When Sc2RuFeO6 (Pmm2) is calculated with PET-OMat-S (machine-learned potential) (remark: doubtful: it relaxed to a cell whose proportions differ from the given one's by over 8%), the unit cell volume (Z = 1) is 139.7 Å³.
When CaAg2S2 (P-3m1) is calculated with PBEsol, the cell volume (Z = 1) is 99.16 Å³.
When Ni2AuSn (Fm-3m) is calculated with LDA, the unit cell volume is 221.6 Å³, the number of formula units Z is 4 and the volume per atom is 13.85 Å³.
We ran PBEsol on zinc-blende GaAs and found that its cell volume is 181.6 Å³ and its number of formula units Z is 4.
When SnGe2I6 (Fdd2) is calculated with r2SCAN+rVV10, the unit cell volume (72 atoms) is 2712 Å³ and the volume per atom is 37.67 Å³.
When TiNbN2 (P4/mmm) is calculated with LDA, the volume of the conventional unit cell (4 atoms) is 39.40 Å³ and the volume per atom is 9.851 Å³.
We ran PET-MAD-S 1.6 (machine-learned potential) on Sc2NbZn (P4/mmm) and found that its unit cell volume (4 atoms) is 78.27 Å³.
When VPt3Zn2 (P4/mmm) is calculated with r2SCAN+D3(BJ)-ATM, the cell volume V is 84.24 Å³ and the number of formula units Z is 1.
We ran r2SCAN+rVV10 on V2Mn3CoSi2 (R3m) and found that its conventional cell volume (hexagonal axes) is 261.4 Å³ and its number of atoms in the cell is 24.
When Sc3CdN (Pm-3m) is calculated with PBEsol, the unit cell volume (5 atoms) is 86.20 Å³.
We ran PET-MAD-S 1.6 (machine-learned potential) on Sr2Ag6Sn (P-3m1) and found that its volume of the conventional unit cell (Z = 1) is 208.0 Å³.
When LaYIrO5 (P2/m) is calculated with r2SCAN, the cell volume is 457.9 Å³ and the number of atoms in the cell is 32.